| Crystal | Symmetry | System | measured | Theory | Remark | Calculated electronic band gap [eV] |
|---|---|---|---|---|---|---|
| CdGa2 | I4/mmm | - | - | LDA | - | 0.00 |
| Y₂DyNa₃S₆ | C2/m, monoclinic | - | - | HSE06 | 4f levels left out | 3.24 |
| lithium ditellurite | Pccn, orthorhombic | - | - | HSE06 | - | 4.21 |
| SnKH | Ama2, orthorhombic | - | - | r2SCAN0 | - | 1.67 |
| CdHgZn2S4 | I-4 | on the lattice of CdHgZn2Se4 | - | HSE06 | - | 1.63 |
| ordered Sn₀.₂Ge₀.₈Se | Immm, orthorhombic | - | - | LDA | - | 0.00 |
| Ta3NbO6 | P-1 | +2.4% uniaxial strain along [100] | - | PBEsol | - | 0.44 |
| Al₇Au₃Sc | R-3c, rhombohedral | - | - | r2SCAN | - | 0.00 |
| thallium purple bronze Mo₆TlO₁₇ | - | - | band gap 0 eV (metallic, no gap) | r2SCAN | - | 0.00 |
| Ga₈RuU₂ | P4/mmm, tetragonal | +2.4% strain along [001], no Poisson relaxation | - | mBEEF | not the ground state | 0.00 |
| Sn₃TiSSe₇ | P3m1, trigonal | at a pressure of 1 GPa | - | HSE12 | - | 1.02 |
| boron monophosphide | R3m, rhombohedral | - | BP (zinc blende, F-43m): band gap 2.0 eV | HSE06 | - | 1.98 |
| MgBa₄SbO₈ | Cmmm, orthorhombic | - | - | HSE06 | - | 0.00 |
| ordered In₀.₂₅Ga₀.₇₅Te₀.₇₅Se₀.₂₅ | P3m1, trigonal | - | - | DSH | - | 1.39 |
| ordered PdGe₀.₄Si₀.₆ | P4/mmm, tetragonal | using the Ru₅Ge₂Si₃ cell parameters | - | MVS | - | 0.00 |
| RuTa | P4/mmm, tetragonal | uniaxially strained by -1.5% along [001] | - | PBEsol+DMFT | - | 0.00 |